formula; symmetry; method; remark; result
In₃Sn; I4/mmm; r2SCAN; -; unit cell volume (Z = 2) 212.9 Å³
full-Heusler Ru₂TiSi; -; PBEsol; -; "unit cell volume 209.3 Å³; number of atoms in the cell 16"
HfMoCN; P3m1; PBEsol; -; "unit cell volume (4 atoms) 44.80 Å³; volume per atom 11.20 Å³"
Al₂SnTe; I-42d; HSE06; -; "unit cell volume 484.1 Å³; number of atoms in the cell 16; volume per atom 30.26 Å³"
8H-ZnS; -; r2SCAN; -; "unit cell volume (Z = 8) 312.8 Å³; volume per atom 19.55 Å³"
Ga₂Al₃As₂Sb₂P; Cm; PBE; -; "unit cell volume 509.7 Å³; number of atoms in the cell 20; volume per atom 25.48 Å³"
Zr₃MoRu₂Si₃; Amm2; r2SCAN; -; "unit cell volume (18 atoms) 289.5 Å³; volume per atom 16.09 Å³"
ilmenite-type MgMnO₃; -; PBEsol; not the ground state; "unit cell volume (hexagonal axes) 287.8 Å³; number of atoms in the cell 30"
Pb₂SnHf₃O₉; P-3m1; SevenNet-0 (machine-learned potential); -; "unit cell volume (Z = 1) 215.3 Å³; volume per atom 14.36 Å³"
MgBiO₃; R-3; LDA; -; unit cell volume (hexagonal axes, 30 atoms) 403.8 Å³
Zn₂Sn₃Ta₂O₁₃; P-1; r2SCAN; -; unit cell volume (40 atoms) 468.8 Å³
Ti₂NbMoS₈; P3m1; PBE+D3(BJ); -; "unit cell volume 217.2 Å³; number of atoms in the cell 12"
BaPt₂In₃; P6/mmm; r2SCAN; -; unit cell volume (6 atoms) 144.8 Å³
La₃RuAl; P-1; r2SCAN; -; unit cell volume (Z = 2) 288.1 Å³
Sr₄As₃PF₄; Cm; PBEsol; doubtful: it relaxed to a cell whose proportions differ from the given one's by over 8%; unit cell volume (24 atoms) 475.3 Å³
TiVZn₆; P4/mmm; PBE; -; unit cell volume (Z = 1) 115.7 Å³
Rh₂ZnGa; P4/mmm; HSE06; -; "unit cell volume 53.51 Å³; number of formula units Z 1"
KCaI₂Br; P1; PET-OMat-S (machine-learned potential); -; "unit cell volume 437.9 Å³; number of formula units Z 2"
La2Pt2PAsO2; P4mm; PBEsol; -; "unit cell volume 142.3 Å³; number of atoms in the cell 8; volume per atom 17.79 Å³"
CsRb₂KH₄; Cmmm; BEEF-vdW; -; "unit cell volume 461.0 Å³; number of formula units Z 2"
Ba₂AuSe; Cmcm; r2SCAN+rVV10; -; "unit cell volume 557.4 Å³; number of formula units Z 4"
EuCd₂As₂; P-3m1; PET-OMat-S (machine-learned potential); -; "unit cell volume 128.1 Å³; number of atoms in the cell 5"
CuNiF4; P21/c; r2SCAN+U; -; "unit cell volume 134.2 Å³; number of atoms in the cell 12"
La2SnO2; I4/mmm; r2SCAN; -; unit cell volume (10 atoms) 239.4 Å³